Calculated properties

We ran r2SCAN on FePt2 [I4/mmm] and found that its total spin moment is 3.89 μB per formula unit.

When K2USe3 [C2/m] is calculated with r2SCAN+rVV10, the total spin moment is 2.00 μB per formula unit.

When Cu2ZnSnS4 [Pmn21] is calculated with r2SCAN, the total spin moment is 0.00 μB per formula unit.

When V5Mo4Au [P4/mmm] is calculated with r2SCAN, the total spin moment is 2.01 μB per formula unit.

When TlInF6 [R-3] is calculated with r2SCAN+rVV10, the total spin moment is 0.00 μB per formula unit.

We ran r2SCAN on Al2HfN3 [P63/mmc] and found that its total spin moment is 0.00 μB per formula unit.

When ZnHfN2 [Pna21] is calculated with HSE06, the total spin moment is 0.00 μB per formula unit.

We ran r2SCAN+rVV10 on CH3NH3Na2InSi(BF4)2F6 [R3m] and found that its total spin moment is 0.00 μB per formula unit.